DFT results

AgInGa₄S₄Se₄ (P4̄2m, no. 111) was studied in SevenNet-0 (machine-learned potential), where its conventional cell volume equals 349.8 Å³, its number of formula units Z equals 1 and its volume per atom equals 24.99 Å³. Within r²SCAN, Ti₁₅MnC₁₅H (R3̄m, no. 166) is found to have a conventional cell volume (hexagonal axes, 96 atoms) of 965.8 Å³.